Computed values

According to HSE12, O4PbZn2 [Fd-3m, #227] has a frequency of the lowest Γ-point optical mode (negative values denote imaginary frequencies) of 104.4 cm⁻¹.
According to DFT-r2SCAN, CuFO3Ta [P-1, #2] has an electron effective mass of 15.00 m₀.
At the r2SCAN+rVV10 level, C2H5LiO2 [Pbca, #61] shows a C44 of 10.0 GPa, a C55 of 4.3 GPa and a C66 of 12.0 GPa.
At the DFT-r2SCAN level, barium neodymium niobate [C2/m, #12] (remark: 4f levels left out) shows a band-gap shift per unit pressure of 17.2 meV/GPa, a calculated derivative of the band gap with respect to ln V of -2.33 eV, a calculated dE_g^dir/d ln V of -2.93 eV and an inverse volume compressibility of 135 GPa.
According to DFT-r2SCAN, TiCu7Al5 [Imm2] has a real part of the relative permittivity at 633 nm of -4.6 and an imaginary permittivity ε″ at 633 nm of 23.
According to HSE06 + SOC, holes in BeCd2O3 [Cmc2_1, #36] has a Seebeck coefficient α for a doping density of 1e+18/cm³ at 900 K of 798 uV/K, a Seebeck coefficient α for a doping density of 1e+19/cm³ at 900 K of 600 uV/K, a Seebeck coefficient α for a doping density of 1e+20/cm³ at 900 K of 402 uV/K and a Seebeck coefficient α for a doping density of 1e+21/cm³ at 900 K of 206 uV/K.
According to r2SCAN+rVV10, As4GeHgIn2 [I-42m, #121] (remark: without scattering by electrons; metallic, and in good metals electrons carry most of the heat; the lattice part leaves out scattering by electrons, so may be too high) has a κph,a (300 K, r2SCAN BTE) of 3.46 W/(m·K), a lattice thermal conductivity along the b axis at 300 K (BTE, r2SCAN) of 3.46 W/(m·K), a κL along c at 300 K (r2SCAN-BTE) of 3.31 W/(m·K), a lattice contribution to the thermal conductivity at 300 K (directional average, single isotope per element, r2SCAN + BTE) of 3.42 W/(m·K) and a lattice thermal conductivity along the most conductive direction at 300 K (BTE, r2SCAN) of 3.46 W/(m·K).
At the DFT-r2SCAN level, niobium substituting for magnesium (NbMg) in B1 magnesium selenide (1 in every 16 substituted) shows a cell parameter a of 5.468 Å, an average distance from the dopant site to its 6 nearest neighbors of 2.746 Å and a change in average atomic volume of 0.217 %.
According to r2SCAN+rVV10, TiN(001) on MoSi2(110) (molybdenum disilicide structure) has a work of separation (WoS) of 2.11 J m⁻², a work of adhesion (capped at twice the metal surface energy) of 2.11 J m⁻², a Young contact angle θY of 79 degrees and an interfacial distance of 1.90 Å.
At the r2SCAN with HSE06 band edges level, carbon substituting for nitrogen (CN) in Al11NO15 [P1, #1] shows a trap depth Ec − Et (2+/3+) of 5.88 eV, a trap level Et − Ev (+/2+) of 1.40 eV, a trap depth Ec − Et (+/2+) of 4.55 eV, a trap level Et − Ev (0/+) of 1.61 eV and a trap depth Ec − Et (0/+) of 4.34 eV.
According to DFT-PBEsol, Al3As2GaN2 [P3m1, #156] has a V/N of 16 Å^3/atom.
At the r2SCAN+rVV10 level, CdCl2H2O2Sr [P3m1, #156] shows an electric field gradient (EFG) Vzz at strontium nuclei of 6.82 ×10²¹ V/m², an EFG asymmetry parameter η at the Sr site of 0.00, a magnitude of the Sr quadrupole coupling constant of 50.3 MHz, a maximum strontium nuclear quadrupole resonance (NQR) frequency of 8.38 MHz, an electric field gradient (EFG) Vzz at cadmium nuclei of 9.56 ×10²¹ V/m² and an EFG asymmetry parameter η at the Cd site of 0.00.
At the r2SCAN+rVV10 shifted to the HSE06 gap level, CrS4V [P-6m2, #187] shows a calculated E_onset − Eg of 0.53 eV, an E_onset (direct absorption, α = 10/μm) of 1.12 eV, an α_direct at λ = 589 nm of 20 per μm and a theoretical maximum power conversion efficiency of a 0.5 μm thick solar cell from direct absorption of 10.8 %.
According to r2SCAN + SOC, Cu2S3SeSiZn [Cm, #8] has a S_undoped(900 K) of -550 uV/K.
According to r2SCAN+rVV10 with HSE06 band edges, HfW2(111) [Fd-3m] deposited on Ag2SeO4(001) [Fddd] (remark: this method failed a lab check: a barrier's change between two metals on one substrate) has an Ec − EF at the interface of 0.34 eV and an EF − Ev at the interface of 1.70 eV.
According to DFT-HSE06, Ge on Si's site next to Pt on Si's site in diamond cubic Si [Fd-3m] (remark: shallow levels aren't counted) has a most positive stable net charge of 2 e and a minimum stable defect charge q of -1 e.
According to r2SCAN+rVV10, an Y2SiO5(11-1) [C2/c]/CdAs2(100) [I4_122] junction has a work of interfacial separation of 0.73 J m⁻², a shortest nearest-neighbour distance across the interface of 2.20 Å and an interface dipole barrier of -1.17 eV.
At the DFT-PBEsol level, CO4Si [C222_1, #20] shows a polycrystalline longitudinal elastic wave velocity vl of 6.960 km/s, a vt (polycrystal) of 4.726 km/s and a Debye temperature derived from elastic moduli of 707.6 K.
At the DFT-PBEsol level, CaO6Sc2Sn [R3, #146] shows a frequency of the lowest Γ-point optical mode (negative values denote imaginary frequencies) of 168.3 cm⁻¹, a ⟨ε∞⟩ of 4.436, a static refractive index n(0) averaged over directions of 2.106 and a Δn (ne − no) of -0.072.
According to DFT-HSE06, Au4In2Pd [Cmmm, #65] has a calculated band gap of 0.0 eV.
At the DFT-HSE06 level, Ag2C2O5 [P1, #1] shows a calculated band gap of 3.6 eV.
According to r2SCAN+U, CuNiCoO4 [Imma] has a net magnetization of 0.0 μ_B/atom.
According to DFT-r2SCAN, YZr7 [Fm-3m, #225] has a mean Y Bader volume of 18.0 Å3 and a mean Zr Bader volume of 25.0 Å3.
According to DFT-r2SCAN, Ge6Rh4Sr [I-42m, #121] has an unscreened Drude ħω_p of 2.83 eV, a lowest of the three principal unscreened plasma energies of 1.28 eV, a position of the lowest plasmon resonance of 17.12 eV, a solar energy absorption of an opaque layer of 51 %, a luminous transmittance of a 10 nm thick film of 19 % and a bandwidth of hyperbolic dispersion of 0.00 eV.